Calculated properties

hybrid DFT (HSE06) gives monoclinic CSi2 (P2/m) a cell volume V of 153.4 Å³, a number of atoms in the cell of 12 and a volume per atom of 12.78 Å³.

DFT (PBEsol) predicts that Nb2V2CN3 (Imm2) has a cell volume V of 155.2 Å³ and a number of atoms in the cell of 16.

r²SCAN+rVV10 gives tetragonal K9Hg5TlTe5 (I-4) a cell volume V of 1364 Å³ and a number of atoms in the cell of 40.

DFT (r2SCAN) gives TiWIrCu (Pm) a cell volume V (Z = 2) of 115.9 Å³.